* Al₀.₃₁₂₅Ga₀.₆₈₇₅As₀.₅P₀.₅–GaAs₁₋ₓPₓ (x = 0.0625) heterointerface on GaAs(001): HSE06 with spin–orbit coupling conduction band discontinuity ΔEc (positive if higher in GaAs₀.₉₃₇₅P₀.₀₆₂₅) -0.165 eV, valence band discontinuity ΔEv (positive if higher in Al₀.₃₁₂₅Ga₀.₆₈₇₅As₀.₅P₀.₅) -0.317 eV, theoretical energy gap of Al₀.₃₁₂₅Ga₀.₆₈₇₅As₀.₅P₀.₅ 1.84 eV, theoretical energy gap of GaAs₀.₉₃₇₅P₀.₀₆₂₅ 1.35 eV
* Ba₂GeTe₂Se₂ (P2₁/m), n-type carriers: HSE06 with spin–orbit coupling maximum PF/τ at room temperature 8.7 ×10¹⁰ W/(m K² s), maximum PF/τ at 600 K 17 ×10¹⁰ W/(m K² s), maximum PF/τ at 900 K 26 ×10¹⁰ W/(m K² s)
* CsDyCdTe3 (Cmcm): r²SCAN+rVV10 rms vibrational amplitude of cesium along a single axis at T = 0 K 0.051 Å, rms vibrational amplitude of dysprosium along a single axis at T = 0 K 0.039 Å, rms vibrational amplitude of cadmium along a single axis at T = 0 K 0.046 Å, rms vibrational amplitude of tellurium along a single axis at T = 0 K 0.041 Å
* Ga₂CuPtCa (I4̄m2): r2SCAN calcium electric field gradient (Vzz) -0.90 ×10²¹ V/m², EFG asymmetry parameter η at the Ca site 0.00, modulus of the calcium nuclear quadrupole coupling e²Qq/h 0.889 MHz, highest Ca NQR frequency 0.190 MHz, copper electric field gradient (Vzz) 1.57 ×10²¹ V/m², EFG asymmetry parameter η at the Cu site 0.00
* HfRb₂I₄Br₂ (I4/mmm): r²SCAN+rVV10 E_above_hull 8 meV atom⁻¹, cohesion energy 3.44 eV/atom, density 4.82 g/cm3, DFT+SOC formation energy -1.529 eV/atom
* TaSr₃As₃O (Pnma): r²SCAN+rVV10 shortest Ta–O bond length 1.87 Å, shortest Ta–As bond length 2.44 Å, shortest Sr–O bond length 2.51 Å
* ThCr2Si2-type Co₂SrP₂ (I4/mmm): r2SCAN strontium electric field gradient (Vzz) -2.87 ×10²¹ V/m², EFG asymmetry parameter η at the Sr site 0.00, modulus of the strontium nuclear quadrupole coupling e²Qq/h 21.2 MHz, highest Sr NQR frequency 3.53 MHz, cobalt electric field gradient (Vzz) -1.50 ×10²¹ V/m², EFG asymmetry parameter η at the Co site 0.00
* Ga₂Zn₂Mg₇ (C2/m): r2SCAN L* 93, redness (a*) 0.00, b* 0.00, chroma (C*ab) 0.00